PtFe [Pm3̄m] was studied in LDA (remark: not the ground state), where its total magnetic moment equals 3.32 μB per formula unit.

Within r²SCAN, Fe₃SnSi [Pmm2] (remark: the magnetic order is undecided) is found to have a total magnetic moment of 7.62 μB per formula unit.

Within r2SCAN+rVV10, zirconium monochloride (ZrCl) [R3̄m] is found to have a total magnetic moment of 0.00 μB per formula unit.

Within r²SCAN, LaTh2Si6 [I41/amd] is found to have a total magnetic moment of 0.00 μB per formula unit.

Within r²SCAN, Ti₃SnO₈ [Cmmm] is found to have a total magnetic moment of 0.00 μB per formula unit.

Within GGA-PBEsol, Eu2BiSb2 [Immm] (remark: another spin order may be lower) is found to have a total magnetic moment of 13.60 μB per formula unit.

Cs3GaU3S8 [R-3m] was studied in r2SCAN+rVV10, where its total magnetic moment equals 6.0 μB per formula unit.

La₄Ac₂O₆Te₃ [Immm] was studied in r²SCAN, where its total magnetic moment equals 0.00 μB per formula unit.

Within GGA-PBE, Ba₃Ca₂LaSi₃ [Pmmn] is found to have a total magnetic moment of 0.00 μB per formula unit.

Within r2SCAN+rVV10, Ba4Sb4Te11 [Pnnm] is found to have a total magnetic moment of 0.00 μB per formula unit.

lithium chromium oxide (LiCrO₂) [C2/m] was studied in GGA-PBEsol, where its total magnetic moment equals 0.00 μB per formula unit.

Th₃Ni₃Bi₄ [P4/nmm] was studied in r²SCAN, where its total magnetic moment equals 0.00 μB per formula unit.

Within r2SCAN+rVV10, USe₂Br₂ [P1̄] is found to have a total magnetic moment of 0.00 μB per formula unit.

Within r²SCAN, La₂TiNiO₆ [P4/mmm] (remark: doubtful; another spin order may be lower) is found to have a total magnetic moment of 1.92 μB per formula unit.

CsHg₄Cl₅ [Immm] was studied in r2SCAN+rVV10, where its total magnetic moment equals 0.00 μB per formula unit.

Within r2SCAN+rVV10, silver tetrachloroaluminate (AgAlCl₄) [I4̄] is found to have a total magnetic moment of 0.00 μB per formula unit.

PbZrF6 [Cmme] was studied in r²SCAN, where its total magnetic moment equals 0.00 μB per formula unit.

Li₄Ta₃NbO₁₂ [R3] was studied in r²SCAN, where its total magnetic moment equals 0.00 μB per formula unit.

Mn4OsIr2Ga [Pmm2] was studied in r²SCAN, where its total magnetic moment equals 8.01 μB per formula unit.

Within HSE06, Y₂CoCuO₆ [R3̄] is found to have a total magnetic moment of 2.0 μB per formula unit.

Within r²SCAN, RuRh [P6̄m2] is found to have a total magnetic moment of 0.00 μB per formula unit.

Cs₂NiPdCl₆ [P3̄m1] was studied in r2SCAN+U, where its total magnetic moment equals 0.00 μB per formula unit.

Fe₅Co₂Ni [P4₂/mmc] was studied in GGA-PBEsol (remark: another spin order may be lower), where its total magnetic moment equals 17.35 μB per formula unit.

Within rVV10+SOC, TaVMoS₆ [P3m1] (remark: another spin order may be lower) is found to have a total magnetic moment of 0.89 μB per formula unit.

V₃Mn₃Si₂ [R3m] was studied in r²SCAN, where its total magnetic moment equals 4.0 μB per formula unit.

Within PBEsol+U, TlMnF6 [R-3] (remark: another spin order may be lower) is found to have a total magnetic moment of 4.0 μB per formula unit.

K₂SbCl₆ [P1̄] was studied in r²SCAN, where its total magnetic moment equals 0.00 μB per formula unit.

Cd5Zn(OH)S5Cl [Cm] was studied in HSE06+D3, where its total magnetic moment equals 0.00 μB per formula unit.

Within LDA, Mn2CuIn [F-43m] is found to have a total magnetic moment of 0.28 μB per formula unit.

Within r2SCAN+U, LiZnNiF6 [Cmmm] is found to have a total magnetic moment of 0.00 μB per formula unit.

Ti2SnAs [P-6m2] was studied in r²SCAN, where its total magnetic moment equals 0.00 μB per formula unit.

Within r2SCAN+rVV10, osmium oxide pentafluoride (OsOF₅) [Pna2₁] is found to have a total magnetic moment of 1.00 μB per formula unit.